Simulation summary

At the r2SCAN+rVV10 level, ScAlO3 perovskite (space group Pnma) shows a cell volume V of 184.4 Å³ and a number of formula units Z of 4.
At the GFN1-xTB (tight binding) level, Ga2Al2P3Sb (space group Cm) shows a cell volume V of 366.1 Å³, a number of formula units Z of 2 and a volume per atom of 22.88 Å³.
According to LDA, Bi$_3$Sb$_3$SeS$_2$Te$_6$ (space group Cm) has a cell volume V of 879.9 Å³ and a number of atoms in the cell of 30.
According to BEEF-vdW, Ga$_2$Cu$_2$TiMg (space group P$\bar{3}$m1) has a cell volume V (Z = 1) of 94.03 Å³.
At the EAM (force field) level, Al$_2$AgNi (space group Fm$\bar{3}$m) shows a cell volume V (Z = 4) of 254.4 Å³ and a volume per atom of 15.90 Å³.
According to PET-OMAD-S (machine-learned potential), AgCd (space group Pm$\bar{3}$m) has a cell volume V of 36.20 Å³ and a number of formula units Z of 1.
According to r2SCAN, PdAu3Zn4 (space group P4/mmm) has a cell volume V (Z = 1) of 121.7 Å³.
At the PBEsol level, Pd$_6$CoMn (space group P4/mmm) shows a cell volume V of 112.1 Å³ and a number of formula units Z of 1.
According to PET-OMat-S (machine-learned potential), Ca2SnTe3 (space group Immm) has a cell volume V of 396.9 Å³ and a number of formula units Z of 2.
According to PET-OMAD-S (machine-learned potential), Ca$_2$BaSi$_6$ (space group R$\bar{3}$) has a cell volume V (hexagonal axes, Z = 3) of 598.6 Å³.
At the PBE level, FeZr2O5 (space group Cmcm) shows a cell volume V of 444.2 Å³ and a number of atoms in the cell of 32.
According to r2SCAN, Pt$_7$Rh$_2$ (space group Fmmm) has a cell volume V of 538.0 Å³ and a number of atoms in the cell of 36.
According to EAM (force field), CoCu$_3$ (space group Immm) has a cell volume V of 96.85 Å³ and a number of atoms in the cell of 8.
According to r2SCAN, β-Al2TiO5 (space group Cmcm) has a cell volume V of 324.9 Å³ and a number of atoms in the cell of 32.
According to SevenNet-0 (machine-learned potential), LaNbO4 (space group P-4m2) has a cell volume V of 75.50 Å³ and a number of formula units Z of 1.
At the PBEsol level, Al$_2$GaP$_2$As (space group P3m1) shows a cell volume V (Z = 1) of 126.9 Å³.